Within r²SCAN+rVV10, K$_2$PtI$_4$Cl$_2$ (I4/mmm) is found to have a magnetic moment of 0.00 μB/formula unit.

Within DFT-r2SCAN, ZrGa (I4$_1$/amd) is found to have a total magnetic moment per formula unit of 0.00 μB.

Within DFT-r2SCAN, Zn$_2$InTaO$_6$ (R3) is found to have a net magnetic moment of 0.00 μB/formula unit.

BaZnF$_4$ (Cmc2$_1$) was studied in r²SCAN0, where its magnetic moment equals 0.00 μB/formula unit.

Within DFT-r2SCAN, CoPd (P3m1) (remark: another spin order may be lower) is found to have a magnetic moment of 2.29 μB per formula unit.

Sr3Fe2MoO9 (C2/m) was studied in r²SCAN+U, where its net magnetic moment equals 0.00 μB per formula unit.

Within HSE12s, Co$_2$NiCu (I$\bar{4}$m2) (remark: another spin order may be lower) is found to have a magnetic moment per formula unit of 4.89 μB.

Ba$_2$CuCo$_2$O$_5$ (Immm) was studied in DFT-r2SCAN, where its total spin moment equals 0.00 μB per formula unit.

Sr$_3$FeSn$_2$O$_9$ (P$\bar{3}$m1) was studied in DFT-PBEsol, where its total spin moment equals 3.9 μB/formula unit.

Cr2P2O7 (P21/c) was studied in DFT-HSE06 (remark: another spin order may be lower), where its magnetic moment per formula unit equals 8.00 μB.

CeAgSi$_2$ (Cmcm) was studied in DFT-r2SCAN (remark: other calculations of this phase find no net moment), where its magnetic moment equals 0.84 μB/formula unit.

Within DFT-r2SCAN, EuRh$_2$Ga$_8$ (Pbam) is found to have a magnetic moment of 0.00 μB per formula unit.